Task: estimate the PBEsol result for HfSnO4 (space group P-421m).
Answer: lowest zone-center optical phonon frequency (negative if imaginary) 93.75 1/cm, Tr(κ_L)/3 at 300 K 17.86 W/m·K and c-axis component of the lattice thermal conductivity tensor at 300 K 21.64 W/m·K

Task: estimate the r2SCAN result for Ni6PdPt2 (space group P42/mnm).
Answer: magnitude of the Ni spin magnetic moment with spin-orbit coupling 0.88 μB, magnitude of the Pd spin magnetic moment with spin-orbit coupling 0.24 μB, magnitude of the Pt spin magnetic moment with spin-orbit coupling 0.35 μB and total spin moment M_spin with spin–orbit coupling (SOC) 5.71 μB per formula unit

Q: What does r2SCAN give for LaMgAu2Ga (space group I-4m2)?
A: The principal component of the electric field gradient at the lanthanum site is 9.46 ×10²¹ V/m², the asymmetry parameter of the electric field gradient at La is 0.00, the size of the La NMR quadrupolar coupling C_Q is 47.1 MHz, the highest nuclear quadrupole resonance frequency of lanthanum is 10.1 MHz, the principal component of the electric field gradient at the magnesium site is -0.96 ×10²¹ V/m² and the asymmetry parameter of the electric field gradient at Mg is 0.00.

Task: estimate the r2SCAN result for Ra2InNbO6 (space group Fm-3m).
Answer: calculated minimum direct band gap 4.02 eV and bandgap calculated with spin–orbit coupling (SOC) 4.00 eV

Q: What does r²SCAN+rVV10 give for Tl2Nb3Br9 (space group C2/m) (temperature: 300 K)?
A: The median free path of the heat carriers is 17 nm, the median group velocity of heat-carrying phonons is 1.2 km s⁻¹ and the median heat-carrier lifetime is 13 ps.

Q: What does r²SCAN+rVV10 give for P6/mmm TiB2(10-12) on Fm-3m TiC(100)?
A: The separation work is 4.28 J m-2, the smallest cross-interface atomic separation is 1.62 Å and the contact potential difference (CPD) is -1.15 eV.

Q: What does r²SCAN+rVV10 give for Ni2CrSe6 (space group C2/m)?
A: The product of resistivity and electron mean free path along the least favourable axis is 60.3 ×10⁻¹⁶ Ω m² and the spin polarisation of the current is 5 %.

Q: What does r²SCAN+SOC give for Y2CoRhGa (space group Imm2)?
A: The orbital moment μ_L of Co for spins parallel to the c axis is 0.078 μB, the orbital moment μ_L of Rh for spins parallel to the c axis is 0.010 μB, the orbital magnetic moment of yttrium with spins along the b axis is -0.001 μB, the orbital magnetic moment of cobalt with spins along the b axis is 0.076 μB and the orbital magnetic moment of rhodium with spins along the b axis is 0.013 μB.

Task: estimate the r²SCAN+rVV10 result for Sc3MgPtP5 (space group R3m).
Answer: E_f -1.20 eV per atom

Q: What does r2SCAN give for a defect pair of substitutional Be on the Al site and substitutional C on the N site (Be_{Al}–C_{N}) in aluminum nitride (AlN) (remark: Be_Al–C_N(+4) may not be converged; C_N(+4) may not be converged)?
A: The pairing energy for (Be_{Al}–C_{N})[+4] from Be_{Al}[0] + C_{N}[+4] (> 0 is attractive) is 3.57 eV.

Q: What does r²SCAN+rVV10 shifted to the HSE06 gap give for Ba2GaSbS5 (space group Pnma)?
A: The direct absorption edge (α = 1 μm⁻¹) is 3.07 eV, the calculated optical absorption onset relative to E_g is 0.02 eV, the direct absorption edge (α = 10 μm⁻¹) is 3.36 eV, the linear absorption coefficient (direct transitions, 589 nm) is 0.00 per μm and the limiting efficiency of a 0.5-micrometre-thick solar cell based on the direct absorption spectrum is 3.7 %.

Q: What does r²SCAN+rVV10 with HSE06 band edges give for cubic AuZn(100) on top of tetragonal BaTiO3(100) (remark: this method failed a lab check: a barrier's change between two metals on one substrate)?
A: The Φ_Bn is 0.08 eV and the Φ_Bp is 3.20 eV.

Task: estimate the r²SCAN with HSE06 band edges result for a N vacancy (V_{N}) in ZnBeSi2N4 (space group I-4) (optimal growth conditions for forming the defect) (remark: further charges may be stable).
Answer: formation energy at the VBM for charge state +3 -1.24 eV, formation energy at the VBM for charge state +2 -0.56 eV, formation energy at the VBM for charge state +1 0.10 eV, formation energy at the VBM for charge state 0 3.85 eV, formation energy at the VBM for charge state -1 8.35 eV and formation energy at the VBM for charge state -2 13.75 eV

Task: estimate the r2SCAN result for Zr2Ti2GaC3 (space group P63/mmc).
Answer: modulus of elasticity in shear 134 GPa, Young's modulus E 318 GPa, ν 0.19, density ρ 5.88 g/cm^3, B 171 GPa and universal anisotropic index 0.05

Task: estimate the r²SCAN with HSE06 band edges result for Al vacancy in Ag2Al2TeS3 (space group C2).
Answer: E(0/-1) - E_VBM 1.10 eV, E_CBM - E(0/-1) 1.50 eV, E(-1/-2) - E_VBM 1.38 eV, E_CBM - E(-1/-2) 1.21 eV, E(-2/-3) - E_VBM 1.98 eV and E_CBM - E(-2/-3) 0.62 eV

Task: estimate the r2SCAN result for the (101) surface of CaAuSi (space group Imm2) (ending in half a plane of Ca over Ca and 2 Si and, on the other side, ending in half a plane of Ca over 2 Au).
Answer: average surface energy 1.19 J m-2 and average isotropic surface stress (positive = tensile) 0.1 N/m